Computed values

KZn2AlO4 (space group I-42m, #121) by r²SCAN+D4 → cell volume V 196.6 Å³, number of atoms in the cell 16
W3In (space group Pm-3n, #223) by MS-PBEl → cell volume V (Z = 2) 132.2 Å³, volume per atom 16.53 Å³
ordered CdSe0.75S0.25 (space group P-43m, #215) by SCAN → cell volume V (8 atoms) 222.5 Å³
LuSF (space group Cmcm, #63) by r²SCAN-L → cell volume V 191.7 Å³, number of formula units Z 4
Pt3Cu4Al (space group R3m, #160) by r²SCAN+D3(BJ) → cell volume V (hexagonal axes) 318.5 Å³, number of formula units Z 3
Ba4PtP (space group P2/m, #10) by SG4 → cell volume V (6 atoms) 274.6 Å³
CdHgZn2Se4 (space group Amm2, #38) by DFT-PBEsol → cell volume V 403.9 Å³, number of formula units Z 2
NiFe2 (space group Fm-3m, #225) by PET-OMat-S (machine-learned potential) → cell volume V (12 atoms) 162.1 Å³
Cs2CuAuCl2Br4 (space group I4/mmm) by hybrid DFT (HSE06) → cell volume V 676.2 Å³, number of atoms in the cell 20
alpha′-Ag3In (space group Pm-3m, #221) by DFT-PBEsol → cell volume V (4 atoms) 70.95 Å³
YNiSb (space group F-43m) by DFT-PBE → cell volume V 258.4 Å³, number of atoms in the cell 12, volume per atom 21.53 Å³
RbTaO3 (space group Pm-3m) by hybrid DFT (HSE06) → cell volume V 65.25 Å³, number of formula units Z 1
MnPd2F6 (space group P-31m, #162) by PBE0 → cell volume V 121.3 Å³, number of formula units Z 1, volume per atom 13.48 Å³
In6NP4As (space group P3m1, #156) by DFT-PBEsol → cell volume V (Z = 1) 289.2 Å³
filled skutterudite CeRu4P12 by DFT (r2SCAN) → cell volume V (34 atoms) 524.6 Å³, volume per atom 15.43 Å³
Ti2Tl (space group I4/mmm) by DFT (r2SCAN) → cell volume V 111.8 Å³, number of formula units Z 2
kyawthuite (BiSbO4) (space group C2/c, #15) by DFT (r2SCAN) → cell volume V (Z = 4) 315.4 Å³, volume per atom 13.14 Å³
La6Ge2NS (space group P21/c) by r²SCAN+rVV10 → cell volume V 554.2 Å³, number of formula units Z 2, volume per atom 27.71 Å³
In3ScO6 (space group R3, #146) by DFT-PBEsol → cell volume V (hexagonal axes) 375.0 Å³, number of atoms in the cell 30
LiCaP (space group Pnma, #62) by DFT (r2SCAN) → cell volume V 228.1 Å³, number of atoms in the cell 12, volume per atom 19.01 Å³
Nb3CN2 (space group I4/mmm, #139) by rev-vdW-DF2 → cell volume V (12 atoms) 130.4 Å³, volume per atom 10.87 Å³
Ba2CaB2Se6 (space group C2/m, #12) by DFT-PBEsol → cell volume V (22 atoms) 585.0 Å³, volume per atom 26.59 Å³
Sc2Ag2Sn (space group P4/mbm) by PET-OMat-S (machine-learned potential) → cell volume V (10 atoms) 210.0 Å³
ThAu (space group Cmcm) by DFT (r2SCAN) → cell volume V 208.5 Å³, number of formula units Z 4, volume per atom 26.06 Å³
CsTiCl3 (space group C2/m, #12) by r²SCAN+U → cell volume V 1165 Å³, number of atoms in the cell 40, volume per atom 29.13 Å³
ordered Ta0.5Nb0.5Ru (space group Imma, #74) by DFT (r2SCAN) → cell volume V 252.0 Å³, number of atoms in the cell 16, volume per atom 15.75 Å³
SrBiO2Cl (space group P21/m) by hybrid DFT (HSE06) → cell volume V (Z = 2) 221.4 Å³
CdSn2Te3 (space group I4/mmm) by DFT-PBEsol → cell volume V 355.7 Å³, number of formula units Z 2, volume per atom 29.64 Å³
AlB3N3P (space group P3m1, #156) by r²SCAN+D3(BJ) → cell volume V 105.0 Å³, number of atoms in the cell 8
Ta3Cu5 (space group P4/mmm) by DFT-PBEsol → cell volume V (8 atoms) 110.2 Å³
InWO4 (space group C2/m, #12) by DFT (r2SCAN) → cell volume V (Z = 4) 286.6 Å³, volume per atom 11.94 Å³
Ba3Gd2P4S16 (space group Pbcn, #60) by B3LYP → cell volume V 2752 Å³, number of formula units Z 4